First-principles data

At the HSE06 + spin-orbit coupling level, electrons in Zn7P10 (Fdd2) shows a 900 K Seebeck coefficient when doped to 1e+18 carriers per cubic centimeter of -657 μV/K, a 900 K Seebeck coefficient when doped to 1e+19 carriers per cubic centimeter of -459 μV/K, a 900 K Seebeck coefficient when doped to 1e+20 carriers per cubic centimeter of -265 μV/K and a 900 K Seebeck coefficient when doped to 1e+21 carriers per cubic centimeter of -101 μV/K.

At the r2SCAN + spin-orbit coupling level, p-type transport in 2H-YCuO2 (P6_3/mmc, No. 194) shows a 900 K Seebeck coefficient when doped to 1e+18 carriers per cubic centimeter of 890 μV/K, a 900 K Seebeck coefficient when doped to 1e+19 carriers per cubic centimeter of 692 μV/K, a 900 K Seebeck coefficient when doped to 1e+20 carriers per cubic centimeter of 493 μV/K and a 900 K Seebeck coefficient when doped to 1e+21 carriers per cubic centimeter of 294 μV/K.

According to HSE06 + spin-orbit coupling, electrons in Al2SbP (P-4m2) has a 900 K Seebeck coefficient when doped to 1e+18 carriers per cubic centimeter of -535 μV/K, a 900 K Seebeck coefficient when doped to 1e+19 carriers per cubic centimeter of -342 μV/K and a 900 K Seebeck coefficient when doped to 1e+20 carriers per cubic centimeter of -164 μV/K.

At the HSE06 + spin-orbit coupling level, electrons in Cd2OTe (I-42d) shows a 900 K Seebeck coefficient when doped to 1e+18 carriers per cubic centimeter of -183 μV/K and a 900 K Seebeck coefficient when doped to 1e+19 carriers per cubic centimeter of -151 μV/K.

At the r2SCAN + spin-orbit coupling level, negative charge carriers (e⁻) in Au3SbS3 (R3c, No. 161) shows a 900 K Seebeck coefficient when doped to 1e+18 carriers per cubic centimeter of -676 μV/K, a 900 K Seebeck coefficient when doped to 1e+19 carriers per cubic centimeter of -478 μV/K, a 900 K Seebeck coefficient when doped to 1e+20 carriers per cubic centimeter of -283 μV/K and a 900 K Seebeck coefficient when doped to 1e+21 carriers per cubic centimeter of -107 μV/K.

According to r2SCAN + spin-orbit coupling, negative charge carriers (e⁻) in potassium lithium bismuth oxide (KLi6BiO6) (R-3m, No. 166) has a 900 K Seebeck coefficient when doped to 1e+18 carriers per cubic centimeter of -564 μV/K, a 900 K Seebeck coefficient when doped to 1e+19 carriers per cubic centimeter of -367 μV/K, a 900 K Seebeck coefficient when doped to 1e+20 carriers per cubic centimeter of -181 μV/K and a 900 K Seebeck coefficient when doped to 1e+21 carriers per cubic centimeter of -53 μV/K.

According to HSE06 + spin-orbit coupling, negative charge carriers (e⁻) in mercury cadmium oxide (HgCd2O3) (Imm2, No. 44) has a 900 K Seebeck coefficient when doped to 1e+18 carriers per cubic centimeter of -134 μV/K, a 900 K Seebeck coefficient when doped to 1e+19 carriers per cubic centimeter of -137 μV/K and a 900 K Seebeck coefficient when doped to 1e+20 carriers per cubic centimeter of -71 μV/K.

At the HSE06 + spin-orbit coupling level, p-type transport in zirconium titanium oxide (ZrTi2O6) (Cm, No. 8) shows a 900 K Seebeck coefficient when doped to 1e+18 carriers per cubic centimeter of 873 μV/K, a 900 K Seebeck coefficient when doped to 1e+19 carriers per cubic centimeter of 675 μV/K, a 900 K Seebeck coefficient when doped to 1e+20 carriers per cubic centimeter of 476 μV/K and a 900 K Seebeck coefficient when doped to 1e+21 carriers per cubic centimeter of 279 μV/K.

According to r2SCAN + spin-orbit coupling, negative charge carriers (e⁻) in titanium tin oxide (Ti2Sn3O10) (Cmm2, No. 35) has a 900 K Seebeck coefficient when doped to 1e+18 carriers per cubic centimeter of -684 μV/K, a 900 K Seebeck coefficient when doped to 1e+19 carriers per cubic centimeter of -486 μV/K, a 900 K Seebeck coefficient when doped to 1e+20 carriers per cubic centimeter of -290 μV/K and a 900 K Seebeck coefficient when doped to 1e+21 carriers per cubic centimeter of -118 μV/K.

According to HSE06 + spin-orbit coupling, electrons in ZnBeS2 (Pmn21) has a 900 K Seebeck coefficient when doped to 1e+18 carriers per cubic centimeter of -589 μV/K, a 900 K Seebeck coefficient when doped to 1e+19 carriers per cubic centimeter of -394 μV/K, a 900 K Seebeck coefficient when doped to 1e+20 carriers per cubic centimeter of -215 μV/K and a 900 K Seebeck coefficient when doped to 1e+21 carriers per cubic centimeter of -82 μV/K.

At the HSE06 + spin-orbit coupling level, holes in zinc-blende InAs (F-43m) shows a 900 K Seebeck coefficient when doped to 1e+18 carriers per cubic centimeter of -82 μV/K, a 900 K Seebeck coefficient when doped to 1e+19 carriers per cubic centimeter of 340 μV/K, a 900 K Seebeck coefficient when doped to 1e+20 carriers per cubic centimeter of 234 μV/K and a 900 K Seebeck coefficient when doped to 1e+21 carriers per cubic centimeter of 105 μV/K.

According to r2SCAN + spin-orbit coupling, negative charge carriers (e⁻) in W3MoTe2Se6 (P-6m2, No. 187) (remark: The undoped crystal's own electrons and holes change the coefficient by 10 μV/K or more up to 10¹⁹ per cm³ at 900 K, and the second set's often at heavier doping and lower temperature too. Those values hang on the gap, and on giving electrons and holes the same relaxation time. r2SCAN usually makes a gap too narrow. HSE06 gives these bands a gap of 1.08 eV) has a 900 K Seebeck coefficient when doped to 1e+18 carriers per cubic centimeter of -348 μV/K, a 900 K Seebeck coefficient when doped to 1e+19 carriers per cubic centimeter of -494 μV/K, a 900 K Seebeck coefficient when doped to 1e+20 carriers per cubic centimeter of -331 μV/K and a 900 K Seebeck coefficient when doped to 1e+21 carriers per cubic centimeter of -144 μV/K.